{"formula": "HfOS", "sg": "P213", "xc": "PBE", "cell volume V (Z = 4) [Å³]": 184.7}
{"formula": "lithium gallium sulfide (LiGaS2)", "sg": "P3m1", "xc": "PBE", "cell volume V (4 atoms) [Å³]": 83.39}
{"formula": "K4SeSO6", "sg": "P3m1", "xc": "r2SCAN", "cell volume V (12 atoms) [Å³]": 220.8}
{"formula": "NaCl-type SnAs", "xc": "r2SCAN", "cell volume V [Å³]": 190.0, "number of formula units Z": 4, "volume per atom [Å³]": 23.75}
{"formula": "barium tin sulfide (BaSnS2)", "sg": "P21/c", "xc": "PBE", "cell volume V (16 atoms) [Å³]": 485.3}
{"formula": "titanium niobium gallium carbide (TiNbGaC)", "sg": "P-3m1", "xc": "HSE06", "cell volume V [Å³]": 111.1, "number of formula units Z": 2}
{"formula": "magnesium osmium silicide (MgOsSi)", "sg": "Pnma", "xc": "r2SCAN", "cell volume V [Å³]": 185.4, "number of formula units Z": 4}
{"formula": "GeO", "sg": "Pca21", "xc": "BEEF-vdW", "cell volume V (8 atoms) [Å³]": 157.2}
{"formula": "magnesium zinc tin selenide (MgZnSnSe4)", "sg": "I-4", "xc": "r2SCAN+rVV10", "cell volume V [Å³]": 368.9, "number of atoms in the cell": 14, "volume per atom [Å³]": 26.35}
{"formula": "Hf3S4Se2", "sg": "Cm", "xc": "LDA", "cell volume V [Å³]": 382.7, "number of atoms in the cell": 18, "volume per atom [Å³]": 21.26}
{"formula": "Sr2OSe", "sg": "R-3m", "xc": "PBE+D3(BJ)", "cell volume V (hexagonal axes, Z = 3) [Å³]": 276.6}
{"formula": "Zr2S3Se", "sg": "C2/m", "xc": "rev-vdW-DF2", "cell volume V (24 atoms) [Å³]": 571.8, "volume per atom [Å³]": 23.83}
{"formula": "rock-salt TaC", "sg": "Fm-3m", "xc": "PBE", "cell volume V [Å³]": 89.88, "number of formula units Z": 4}
{"formula": "LiCaSn2 intermetallic", "sg": "F-43m", "xc": "PW91", "cell volume V (Z = 4) [Å³]": 425.4}
{"formula": "Hg2Mg2Ag2Tl3LiS10", "sg": "C222", "xc": "r2SCAN", "cell volume V [Å³]": 989.2, "number of formula units Z": 2}
{"formula": "Zr4AsN3", "sg": "Pm-3m", "xc": "PBEsol", "cell volume V [Å³]": 111.8, "number of atoms in the cell": 8}
{"formula": "perovskite-type Rh3NdB", "xc": "r2SCAN", "cell volume V [Å³]": 75.65, "number of formula units Z": 1}
{"formula": "ilmenite TiMgO3", "xc": "PBEsol", "cell volume V (hexagonal axes, Z = 6) [Å³]": 306.0}
{"formula": "tantalum molybdenum boride (TaMoB2)", "sg": "Amm2", "xc": "r2SCAN", "cell volume V (8 atoms) [Å³]": 86.00, "volume per atom [Å³]": 10.75}
{"formula": "rubidium aluminum sulfide (RbAlS2)", "sg": "C2/c", "xc": "HSE06", "cell volume V (Z = 4) [Å³]": 467.8}
{"formula": "Li4Cl3Br", "sg": "Pm-3m", "xc": "HSE06", "cell volume V [Å³]": 141.9, "number of formula units Z": 1, "volume per atom [Å³]": 17.74}
{"formula": "rubidium cadmium oxide (Rb10Cd3O8)", "sg": "Cm", "xc": "r2SCAN", "cell volume V [Å³]": 933.7, "number of formula units Z": 2}
{"formula": "barium copper silver fluoride (Ba2CuAgF12)", "sg": "C2/m", "xc": "PBEsol", "cell volume V [Å³]": 454.5, "number of formula units Z": 2}
{"formula": "YVO4", "sg": "I41/amd", "xc": "r2SCAN", "cell volume V [Å³]": 319.7, "number of atoms in the cell": 24}
{"formula": "beryllium sulfide (BeS)", "sg": "P-3m1", "xc": "r2SCAN+rVV10", "cell volume V (Z = 2) [Å³]": 63.26, "volume per atom [Å³]": 15.81}
{"formula": "HgSO4", "sg": "Pmn21", "xc": "PBE0", "cell volume V (12 atoms) [Å³]": 157.4}
{"formula": "SnSi2Ge3", "sg": "Imm2", "xc": "r2SCAN", "cell volume V [Å³]": 281.7, "number of formula units Z": 2, "volume per atom [Å³]": 23.47}
{"formula": "zirconium nitride (Zr32N43)", "sg": "P-1", "xc": "r2SCAN", "cell volume V [Å³]": 1024, "number of atoms in the cell": 75}
{"formula": "ZnF2", "sg": "P3221", "xc": "PBE0", "cell volume V [Å³]": 178.1, "number of formula units Z": 3, "volume per atom [Å³]": 19.79}
{"formula": "La2O(CN2)2", "sg": "C2/c", "xc": "r2SCAN", "cell volume V (36 atoms) [Å³]": 500.8}
{"formula": "Mg7In", "sg": "P-6m2", "xc": "vdW-DF2", "cell volume V (8 atoms) [Å³]": 187.6}
{"formula": "chromium nitride (CrN)", "sg": "P-62m", "xc": "r2SCAN", "cell volume V (6 atoms) [Å³]": 53.67}